Simulation summary

compound & symmetry & method & result \\
\hline
PtBaO3 & Pm-3m & r²SCAN & volume of the unit cell 67.30 Å³; number of formula units Z 1 \\
NiRu$_2$Ir$_3$ & No. 11 & r²SCAN & unit cell volume 161.2 Å³; number of atoms in the cell 12 \\
TlAgSe & No. 129 & HSE06 & cell volume V 158.9 Å³; number of atoms in the cell 6 \\
CoPt$_2$Ni$_3$Si$_6$ & No. 99 & r²SCAN & volume of the unit cell (Z = 1) 150.0 Å³ \\
MnIr$_2$B & No. 160 & r²SCAN & unit cell volume (hexagonal axes, Z = 3) 148.8 Å³; volume per atom 12.40 Å³ \\
C$_{10}$H$_7$I$_2$NO$_3$S & No. 2 & r2SCAN+D3(BJ) & unit-cell volume 628.5 Å³; number of formula units Z 2; volume per atom 13.09 Å³ \\
PbSnI$_6$ & No. 146 & rev-vdW-DF2 & volume of the unit cell (hexagonal axes, Z = 3) 1004 Å³; volume per atom 41.82 Å³ \\
V$_5$W$_3$Sn & No. 44 & r²SCAN & conventional cell volume 271.2 Å³; number of formula units Z 2; volume per atom 15.07 Å³ \\
MnPdAl & No. 194 & r²SCAN & unit cell volume 88.80 Å³; number of formula units Z 2 \\
Mn$_2$Pd$_3$Ag$_3$ & No. 107 & GGA-PBE & unit cell volume (16 atoms) 257.3 Å³ \\
RbAuO$_2$ & No. 63 & PET-OMAD-S (machine-learned potential) & cell volume 345.6 Å³; number of formula units Z 4 \\
ordered Zr$_{0.25}$Ti$_{0.75}$O$_2$ & No. 47 & r²SCAN & cell volume V 133.0 Å³; number of atoms in the cell 12 \\